DFT results

compound  symmetry  method  result
orthorhombic lithium silver sulfide LiAgS  Cmme, no. 67  SevenNet-0+D3(BJ) (machine-learned potential)  cell volume V 220.8 Å³; number of atoms in the cell 12; volume per atom 18.40 Å³
tetragonal intermetallic Sc3Rh2Al  P4/mmm, no. 123  PET-OMAD-S (machine-learned potential)  cell volume V 102.2 Å³; number of formula units Z 1; volume per atom 17.04 Å³